r²SCAN run on CdNi₄Dy in F4̄3m, No. 216 (remark: 4f moments left out; the magnetic order is undecided) finished: maximum on-site magnetic moment = 0.21 Bohr magnetons, μ0M = 0.09 T, absolute spin polarisation at the Fermi level = 27 %, energy by which FM order is favored over the best competing order = 2 meV per magnetic atom
r²SCAN run on UNiKS₄ in P2₁/m, No. 11 finished: DOS(EF) (with SOC) = 0.24 per eV per atom
optB88-vdW run on B4P2AsSb in P-4m2, -3% uniaxial strain along [001] finished: calculated bandgap = 0.59 eV
r²SCAN run on Au₅Ba in R32, No. 155 finished: formation energy per atom = -0.28 eV per atom